Simulation summary

r2SCAN with HSE06's shift predicts that amorphous (La2O3)0.393(TiO2)0.519(Y2O3)0.089 (remark: a learned potential made the glass) has a theoretical Tauc bandgap Eg of 4.635 eV and a refractive index at 633 nm of 2.108.